Formula  Symmetry  Method  Remark  K/G  Longitudinal speed of sound [km s⁻¹]  Shear wave velocity [km s⁻¹]  Mean sound velocity v_m [km s⁻¹]  Debye temperature θ_D [K]  Lower limit of lattice thermal conductivity [W/mK]  measured
Ge1 Se4 Zn2  I-4, #82  DFT-r2SCAN  -  1.67  3.95  2.28  2.53  261  0.57  -
Ca1 In1 Sn1  P6_3/mmc, #194  DFT-r2SCAN  metallic, and in good metals electrons carry most of the heat  1.69  3.75  2.16  2.40  233  0.48  -
Ir1 O6 Sr2 Ti1  Fm-3m, #225  DFT-r2SCAN  metallic, and in good metals electrons carry most of the heat  2.05  6.79  3.69  4.11  534  1.5  -
Co3Ni  P-6m2  DFT-r2SCAN  metallic, and in good metals electrons carry most of the heat  2.06  6.36  3.45  3.85  521  1.5  -
Nb2 O11 Sr1 V2  R-3m, #166  DFT-r2SCAN  -  2.38  6.39  3.31  3.71  448  1.2  -
Co1 Fe3 Ga1  Cm, #8  DFT-r2SCAN  metallic, and in good metals electrons carry most of the heat  2.09  5.73  3.10  3.46  450  1.3  -
palmierite-type tribarium phosphate  -  DFT-r2SCAN  -  2.15  4.99  2.67  2.99  363  0.96  -
Dy1 Ni1 P1  P6_3/mmc, #194  DFT-r2SCAN  metallic, and in good metals electrons carry most of the heat  1.97  5.21  2.86  3.19  372  0.93  -
Co1 Ir1 V2  P4/mmm, #123  DFT-r2SCAN  metallic, and in good metals electrons carry most of the heat  2.74  5.59  2.77  3.11  397  1.1  -
Ag2 Sr1 Zn4  I4/mmm, #139  DFT-r2SCAN  metallic, and in good metals electrons carry most of the heat  2.48  3.86  1.98  2.21  250  0.63  -
bismuth copper oxysulfide (BiCuOS)  C222_1, #20  DFT-r2SCAN  -  4.21  3.33  1.42  1.60  178  0.48  -
CdO  R3m  DFT-r2SCAN  -  6.53  4.44  1.58  1.80  211  0.66  CdO (Fm-3m): Debye temperature = 450 K
Sb2 Se1 Sn1 Y4  P2/m, #10  r2SCAN+rVV10  metallic, and in good metals electrons carry most of the heat  1.67  4.49  2.59  2.88  281  0.58  -
Gd1 O4 Ru1  C2/c, #15  DFT-r2SCAN  -  2.16  6.04  3.23  3.61  466  1.3  -
C10H10Br8N2Sn  P-1, #2  r2SCAN+rVV10  -  2.17  2.67  1.43  1.60  189  0.49  -
UWC2  Pnma  DFT-r2SCAN  metallic, and in good metals electrons carry most of the heat  1.65  5.61  3.25  3.61  460  1.2  -
Ta3NbFe8  R3m  DFT-r2SCAN  metallic, and in good metals electrons carry most of the heat  1.95  5.42  2.99  3.34  417  1.1  -
Ge1 Hf1 Mo1  Pnma, #62  DFT-r2SCAN  metallic, and in good metals electrons carry most of the heat  1.85  5.36  3.00  3.34  386  0.95  -
Au1 Ba6 Ir1  C2/m, #12  r2SCAN+rVV10  metallic, and in good metals electrons carry most of the heat  1.64  2.12  1.23  1.36  110  0.19  -
Al2 Au1 Cu1  Pmm2, #25  DFT-r2SCAN  metallic, and in good metals electrons carry most of the heat  2.99  4.49  2.16  2.43  294  0.81  -
B1 Ni2 Rh4 Sc2  I4/mmm, #139  DFT-r2SCAN  metallic, and in good metals electrons carry most of the heat  2.32  5.98  3.13  3.50  439  1.2  -
Ca1 Ga3 Zn1  I4mm, #107  DFT-r2SCAN  metallic, and in good metals electrons carry most of the heat  1.54  4.67  2.75  3.05  340  0.79  -
Au4 Ta1  I4/mmm, #139  DFT-r2SCAN  metallic, and in good metals electrons carry most of the heat  4.76  3.42  1.39  1.57  180  0.51  -
Fe1 Mo1 Pt6  P4/mmm, #123  DFT-r2SCAN  metallic, and in good metals electrons carry most of the heat  2.58  4.63  2.34  2.62  317  0.85  -
Al6 Pd2 Zn1  C2/m, #12  DFT-r2SCAN  metallic, and in good metals electrons carry most of the heat  2.44  5.88  3.03  3.39  409  1.1  -
Mg1 Sc1  P4/nmm, #129  DFT-r2SCAN  metallic, and in good metals electrons carry most of the heat  1.50  6.13  3.65  4.04  418  0.90  -
As3 In1 Ir4 La2  P-4m2, #115  DFT-r2SCAN  metallic, and in good metals electrons carry most of the heat  3.03  4.31  2.06  2.32  257  0.65  -
Ba7Ge(BO3)6  R-3  DFT-r2SCAN  -  2.42  4.79  2.47  2.77  338  0.91  -
Rb2Tl2PdO6  C2/m  DFT-r2SCAN  -  2.32  4.06  2.13  2.38  276  0.70  -
Sc2HfFe9  R-3m  DFT-r2SCAN  metallic, and in good metals electrons carry most of the heat  1.80  5.57  3.15  3.50  432  1.1  -
Ga2 S1 Se2  Cc, #9  DFT-r2SCAN  -  1.42  3.82  2.30  2.54  261  0.56  -
C22H20Ag2F6N4O6S2  P-1, #2  r2SCAN+rVV10  -  2.44  3.42  1.76  1.97  272  0.83  -